Calculated properties

When Si in the Ni matrix (T = 600 K) is calculated with DFT-r2SCAN, the free energy of segregation to grain boundaries is -0.337 eV, the segregation energy at the deepest site is -0.420 eV and the volume added per dissolved atom is -0.400 Å³.
We ran DFT-HSE06 on CsAuMgTe2 [Cmme] (+3% biaxial strain in the (010) plane, other dimensions held) and found that its lowest optical phonon at the zone centre (negative if imaginary) is 20.98 cm⁻¹.
We ran DFT-r2SCAN on defect chalcopyrite cobalt thiogallate (at 600 K) and found that its frequency below which heat is carried (50%) is 53 cm-1 and its frequency below which heat is carried (90%) is 101 cm-1.
When Cd2ZnS3 [Imm2] is calculated with r²SCAN with spin–orbit coupling, the valence spin splitting is 0.00 meV and the conduction spin splitting is 0.00 meV.
When a neutral copper-on-phosphorus antisite defect (Cu_P) in CuZnP2O7 [C2] (33-atom cell) is calculated with AM05, the net spin moment of the cell is 2.931 μB and the largest spin moment on one atom is 0.716 μB.
We ran rVV10 on PS2 [P21] and found that its highest zone-centre vibration of the computed cell is 463.3 cm⁻¹.
We ran DFT-r2SCAN on half-Heusler ZrCoBi and found that its electron density of states mass is 3.8 m_e, its effective density of conduction states at 300 K is 1.9e+20 per cm³, its distance to the next conduction band is 0.93 eV, its hole mass is 1.3 m_e, its hole density of states mass is 5.5 m_e and its effective density of valence states at 300 K is 3.2e+20 per cm³.
We ran DFT-r2SCAN on YHf2N3 [Immm] and found that its mean Bader basin volume (Y) is 12.2 Å³, its mean Bader basin volume (Hf) is 11.5 Å³ and its mean Bader basin volume (N) is 13.1 Å³.